Fe<sub>2</sub>MnSi (space group #166) by PBE (remark: doubtful) -> cell volume V (hexagonal axes, Z = 3) 131.0 Å³